Computed values

Formula & Symmetry & Functional & Result \\
\hline
tetragonal YAgTe2 & I-42d & HSE06 & volume of the unit cell 597.9 Å³; number of formula units Z 4 \\
β-tungsten oxide (W10O29) & - & PBE & unit cell volume 1104 Å³; number of formula units Z 2 \\
Y2BiCu3O6 & C2/m & r2SCAN & cell volume (Z = 2) 381.7 Å³ \\
Mo2W5 & R-3m & HSE06 & volume of the conventional unit cell (hexagonal axes, Z = 3) 329.6 Å³ \\